Simulation summary

Ruddlesden–Popper Ag2La2O10Ti3 was studied in r2SCAN meta-GGA (remark: without LO-TO splitting), where its highest phonon wavenumber at q = 0 (without LO–TO splitting) equals 866 cm^-1.

Mg6AgIn [P-6m2] was studied in r2SCAN meta-GGA, where its Ag-site V_zz equals -0.64 ×10²¹ V/m², its EFG asymmetry parameter η at the Ag site equals 0.00, its In-site V_zz equals -1.66 ×10²¹ V/m², its EFG asymmetry parameter η at the In site equals 0.00, its abs(C_Q) for In equals 31.1 MHz and its highest ν_NQR(In) equals 5.18 MHz.

Within r2SCAN+rVV10, InLiMg2Te4 [I-42m, tetragonal] is found to have a V/N of 33.1 Å³ per atom.

Within HSE06 + spin-orbit coupling, electron carriers in BiS6Sb3 [P21/m, monoclinic] is found to have a Seebeck coefficient at 300 K and a carrier concentration of 1e+18 cm⁻³ of -429 μV K⁻¹, a Seebeck coefficient at 300 K and a carrier concentration of 1e+19 cm⁻³ of -234 μV K⁻¹ and a Seebeck coefficient at 300 K and a carrier concentration of 1e+20 cm⁻³ of -75 μV K⁻¹.

C34H26 [P-1] (at 1 GPa) was studied in r2SCAN+D3(BJ) (remark: without LO-TO splitting), where its highest phonon wavenumber at q = 0 (without LO–TO splitting) equals 3215 cm^-1.

BaPtSn [P213] was studied in r2SCAN meta-GGA, where its elastic tensor component C11 equals 77.9 GPa, its elastic tensor component C12 equals 47.1 GPa and its elastic tensor component C44 equals 19.3 GPa.

Within r2SCAN+rVV10, I4/mmm TiAl3(112) on R-3c RhF3(01-12) (remark: this method failed a lab check: work of separation) is found to have a W_sep of 2.39 J/m^2.

Within r2SCAN meta-GGA, BaIr2Ni [R-3m, rhombohedral] is found to have a K/G of 2.42, a P-wave velocity V_P of 3.90 km/s, a transverse wave speed c_T of 2.01 km/s, a mean sound velocity v_m of 2.25 km/s, a Debye temperature (Θ_D) of 236 K and a minimum lattice thermal conductivity of 0.55 W/m-K.